Simulation summary

crystal & functional & remark & ideal work of separation [J m-2] \\
\hline
PtSn(10-10) [P63/mmc]/CaZrO3(100) [Pnma] interface & r2SCAN+rVV10 & this method failed a lab check: work of separation & 1.06 \\